Ba₇Sr₄Ca (space group C2/m, #12) | r²SCAN | magnetic moment per formula unit 0.00 μB
Zn3SiAs2Te2 (space group C2) | r2SCAN+rVV10 | magnetic moment per formula unit 0.00 μB